First-principles data

We ran PBE on Ca4PrO(BO3)3 [Cm] (remark: of the electrons alone, at long wavelengths) and found that its refractive index is 1.79 and its birefringence is 0.0393.
When kyawthuite (BiSbO4) [C2/c] is calculated with revPBE (remark: of the electrons alone, at long wavelengths), the refractive index is 2.35 and the birefringence is 0.184.